First-principles data

Compound; Symmetry; Case; Method; Remark; Result
Li3AgSn; R3m; -; r²SCAN+rVV10; -; net magnetic moment 0.00 μB per atom
WSi₂(110)/BiOBr monolayer; -; -; r²SCAN+rVV10 with HSE06 band edges; this method failed a lab check: a barrier's change between two contacts, against spectra; hole barrier 3.645 eV
ZrSc₂N₃; Immm, no. 71; -; DFT (r2SCAN); -; "interband ε2 (3 eV) 3.0; interband ε2 (5 eV) 6.1"
Ba8Sr7Hg(O2)16; P1; (110) surface; DFT (r2SCAN); -; surface energy 0.36 J/m²
Hf₂MnBa₃O₉; P-3m1, no. 164; -; r²SCAN+U and HSE06; -; static dielectric constant 28.3
Al₃V₁₂Ge; Pmmm, no. 47; -; DFT (r2SCAN); -; "log moment slope with log volume 7.31; hydrostatic bulk modulus 130 GPa"
PtNi₂Li₂O₆; C2/m, no. 12; -; hybrid DFT (HSE06); -; "calculated least direct gap 1.99 eV; calculated band gap with spin-orbit coupling 1.84 eV"
MoZnF₆; R-3, no. 148; -; hybrid DFT (HSE06); -; net magnetic moment 0.25 μB per atom